Calculated properties

monoclinic ZrPbCa2O6 [P21/c, monoclinic], (100) face
functional: DFT (r2SCAN)
surface IP: 6.2 eV

Na8HfSb4 [Fd-3m]
functional: r2SCAN+rVV10
electron effective mass: 0.92 mₑ